Simulation summary

- Mn2CoRu3Sn2 (Fmmm): PBEsol ΔE_mix vs. P4/mmm MnCo2Sn and P4/mmm MnRu2Sn 34.16 meV/atom, Poisson's ratio νH in the Hill approximation 0.298, polycrystalline longitudinal sound velocity 5.743 km s⁻¹, transverse acoustic velocity vT in polycrystalline form 3.080 km s⁻¹, Debye temperature from elastic constants 422.1 K